First-principles data

r2SCAN+rVV10 predicts that C11H11ClN4O2 (space group Cc, monoclinic) has an E(VB) − E(VB−1) of 0.00 eV. r2SCAN+rVV10 predicts that BiNa3Sb2Sr3 (space group P-62m, hexagonal) has an E(VB) − E(VB−1) of 0.14 eV. r2SCAN+rVV10 gives AgAlCl6Fr2 (space group Fm-3m, cubic) an E(VB) − E(VB−1) of 0.00 eV. r2SCAN+rVV10 gives vacancy-ordered double perovskite Br6Cs2Pt an E(VB) − E(VB−1) of 0.00 eV. r²SCAN predicts that Li3NbO4 (space group I-43m, cubic) has an E(VB) − E(VB−1) of 0.00 eV. r2SCAN+rVV10 predicts that CsPPbS4 (space group Pnma, orthorhombic) has an E(VB) − E(VB−1) of 0.00 eV. r2SCAN+rVV10 predicts that C2H8AgAsF6N2 (space group Pnma, orthorhombic) has an E(VB) − E(VB−1) of 0.00 eV. r2SCAN+rVV10 gives Rb3KNa2Bi2 (space group P3m1) an E(VB) − E(VB−1) of 0.00 eV. r2SCAN+rVV10 gives C10H20Cl3NbO2 (space group P-1) an E(VB) − E(VB−1) of 0.00 eV. r2SCAN+rVV10 predicts that SrAgSbTe3 (space group P21/m) has an E(VB) − E(VB−1) of 0.14 eV. r2SCAN+rVV10 gives Cl4CsOTa (space group C2, monoclinic) an E(VB) − E(VB−1) of 0.10 eV. r2SCAN+rVV10 predicts that Ag2Cl6KSc (space group R3, rhombohedral) has an E(VB) − E(VB−1) of 0.00 eV. r²SCAN predicts that C6K2N6Pt (space group P-31m, trigonal) has an E(VB) − E(VB−1) of 0.01 eV. r2SCAN+rVV10 gives C15H20O2 (space group Cc, monoclinic) an E(VB) − E(VB−1) of 0.00 eV. r2SCAN+rVV10 predicts that AsCl2S4Tl5 (space group Amm2, orthorhombic) has an E(VB) − E(VB−1) of 0.30 eV. r²SCAN predicts that Ga2GeRaS6 (space group P1, triclinic) has an E(VB) − E(VB−1) of 0.11 eV. r²SCAN predicts that monoclinic C6CoK3N6 has an E(VB) − E(VB−1) of 0.00 eV. r2SCAN+rVV10 gives C4Cl4S3 (space group P-1, triclinic) an E(VB) − E(VB−1) of 0.02 eV. r2SCAN+rVV10 gives Br8CaK3Rb3 (space group R-3m, rhombohedral) an E(VB) − E(VB−1) of 0.00 eV. r2SCAN+rVV10 predicts that C9H8N2S5 (space group P-1, triclinic) has an E(VB) − E(VB−1) of 0.03 eV. r²SCAN gives Ba2HoO6Ta (space group I4/m, tetragonal) an E(VB) − E(VB−1) of 0.00 eV. r²SCAN gives Cu2NdO2Se2Tb (space group P4mm, tetragonal) an E(VB) − E(VB−1) of 0.00 eV. r2SCAN+rVV10 predicts that C9H9N3O2 (space group P-1) has an E(VB) − E(VB−1) of 0.19 eV. r2SCAN+rVV10 predicts that C5H16Cl2MgO9P2 (space group P-1, triclinic) has an E(VB) − E(VB−1) of 0.00 eV. r2SCAN+rVV10 gives AgAuBaGeSe4 (space group C2, monoclinic) an E(VB) − E(VB−1) of 1.51 eV. r2SCAN+rVV10 predicts that In2MgTe4 (space group P-42m, tetragonal) has an E(VB) − E(VB−1) of 0.00 eV. r2SCAN+rVV10 gives AuCsPRb (space group P21/m, monoclinic) an E(VB) − E(VB−1) of 0.86 eV. r²SCAN predicts that Na4Nd3TmS8 (space group R-3m) has an E(VB) − E(VB−1) of 0.00 eV. r2SCAN+rVV10 predicts that Rb2Sb2Se6Sn (space group P-3, trigonal) has an E(VB) − E(VB−1) of 0.15 eV. r2SCAN+rVV10 gives Ba2CaP2 (space group P21/c, monoclinic) an E(VB) − E(VB−1) of 0.00 eV. r2SCAN+rVV10 predicts that C8H18Cl4N2O4Pt (space group P21/c, monoclinic) has an E(VB) − E(VB−1) of 0.00 eV. r2SCAN+rVV10 gives NdPmSe4Tl2 (space group P2/m, monoclinic) an E(VB) − E(VB−1) of 0.79 eV.